Simulation summary

| compound | symmetry | method | result |
|---|---|---|---|
| Co$_{2}$Y$_{2}$Zn | C2/c, #15 | r2SCAN | 11 component of the elastic stiffness tensor in Voigt notation 99.2 GPa; 12 component of the elastic stiffness tensor in Voigt notation 44.5 GPa; 13 component of the elastic stiffness tensor in Voigt notation 63.9 GPa; 22 component of the elastic stiffness tensor in Voigt notation 99.9 GPa; 23 component of the elastic stiffness tensor in Voigt notation 64.0 GPa; 33 component of the elastic stiffness tensor in Voigt notation 127 GPa |
| Ba2CuMn2F14 | C2/c | r2SCAN+U | formation energy per atom -3.01 eV per atom |
| TlGeBr2Cl | Cm | r2SCAN+rVV10 | unsigned quadrupole coupling constant (QCC) of Cl 25.1 MHz; highest ν$_{NQR}$(Cl) 12.6 MHz |
| SnGe5Si5C | Cm | PBEsol | electronic density of states near the Fermi level (within about 0.4 eV) 0.138 states/eV per atom; formation energy referenced to the Cm phases of Sn$_{6}$Si$_{5}$C and Ge$_{6}$Si$_{5}$C 37.34 meV/atom |